First-principles data

r2SCAN+rVV10 run on amorphous germanium-arsenic-tellurium (15 at.% Ge, 16 at.% As and 69 at.% Te) (remark: a learned potential made the glass) finished: phonon entropy S_ph (T = 300 K) = 5.75 k_B per atom, ZPE = 20.0 meV per atom
r2SCAN+rVV10 run on amorphous germanium-tellurium (12 at.% Ge and 88 at.% Te) (remark: a learned potential made the glass) finished: phonon entropy S_ph (T = 300 K) = 6.06 k_B per atom, ZPE = 17.6 meV per atom
r2SCAN+rVV10 run on amorphous Si59N41 at 2.867 g/cm³ (remark: a learned potential made the glass) finished: phonon entropy S_ph (T = 300 K) = 1.56 k_B per atom, ZPE = 94.2 meV per atom
r2SCAN+rVV10 run on amorphous Ta-Y-Ti-O (cation ratio Ta:Y:Ti = 59:35:6) (remark: a learned potential made the glass) finished: phonon entropy S_ph (T = 300 K) = 2.44 k_B per atom, ZPE = 69.2 meV per atom
r2SCAN+rVV10 run on amorphous B0.385C0.615:H (9 at.% H, density 2.450 g/cm³) (remark: a learned potential made the glass) finished: phonon entropy S_ph (T = 300 K) = 0.678 k_B per atom, ZPE = 159 meV per atom
r2SCAN+rVV10 run on amorphous Al-Si-K-O (cation ratio Al:Si:K = 51:39:10) (remark: a learned potential made the glass) finished: phonon entropy S_ph (T = 300 K) = 1.84 k_B per atom, ZPE = 93.8 meV per atom
r2SCAN+rVV10 run on amorphous C80H15B5 at 1.950 g/cm³ (remark: a learned potential made the glass) finished: phonon entropy S_ph (T = 300 K) = 0.719 k_B per atom, ZPE = 182 meV per atom
r2SCAN+rVV10 run on amorphous In-Sn-Ge-Zr-O (cation ratio In:Sn:Ge:Zr = 42:27:18:13) (remark: a learned potential made the glass) finished: phonon entropy S_ph (T = 300 K) = 2.47 k_B per atom, ZPE = 67.4 meV per atom
r2SCAN+rVV10 run on amorphous Y55Hf45 oxynitride with 27% N (remark: a learned potential made the glass) finished: phonon entropy S_ph (T = 300 K) = 2.60 k_B per atom, ZPE = 62.3 meV per atom
r2SCAN+rVV10 run on amorphous As30Ge24Te26S20 (remark: a learned potential made the glass) finished: phonon entropy S_ph (T = 300 K) = 4.73 k_B per atom, ZPE = 28.9 meV per atom
r2SCAN+rVV10 run on amorphous ITO (In:Sn = 73:27) (remark: a learned potential made the glass) finished: phonon entropy S_ph (T = 300 K) = 2.62 k_B per atom, ZPE = 62.4 meV per atom
r2SCAN+rVV10 run on amorphous Si-Al-P-O (cation ratio Si:Al:P = 50:25:25) (remark: a learned potential made the glass) finished: phonon entropy S_ph (T = 300 K) = 1.72 k_B per atom, ZPE = 103 meV per atom